Au₃TaTe₄ (P4̄3m, cubic) was studied in r²SCAN and r²SCAN+rVV10 (remark: signs depend on the cell's orientation), where its clamped-ion electro-optic coefficient r41 equals -0.89 pm/V.
Within r²SCAN and r²SCAN+rVV10, Mg2HgSe3 (Cc) (remark: signs depend on the cell's orientation) is found to have a clamped-ion electro-optic coefficient r33 of 3.68 pm/V, a clamped-ion electro-optic coefficient r21 of 2.44 pm/V, a clamped-ion electro-optic coefficient r62 of 2.43 pm/V, a clamped-ion electro-optic coefficient r23 of -1.75 pm/V, a clamped-ion electro-optic coefficient r11 of -2.34 pm/V and a clamped-ion electro-optic coefficient r51 of -1.56 pm/V.
Ga4SnO7 (Pmn21) was studied in r2SCAN (remark: signs depend on the cell's orientation), where its clamped-ion electro-optic coefficient r42 equals -0.36 pm/V, its clamped-ion electro-optic coefficient r51 equals -0.47 pm/V, its clamped-ion electro-optic coefficient r13 equals -0.44 pm/V, its clamped-ion electro-optic coefficient r23 equals -0.35 pm/V and its clamped-ion electro-optic coefficient r33 equals 0.65 pm/V.
ordered Sr₀.₇₅Ca₀.₂₅SnO₃ (Pm, monoclinic) was studied in r2SCAN (remark: signs depend on the cell's orientation), where its clamped-ion electro-optic coefficient r62 equals 0.02 pm/V, its clamped-ion electro-optic coefficient r11 equals -0.09 pm/V, its clamped-ion electro-optic coefficient r42 equals 0.09 pm/V, its clamped-ion electro-optic coefficient r21 equals 0.02 pm/V, its clamped-ion electro-optic coefficient r51 equals 0.05 pm/V and its clamped-ion electro-optic coefficient r13 equals 0.05 pm/V.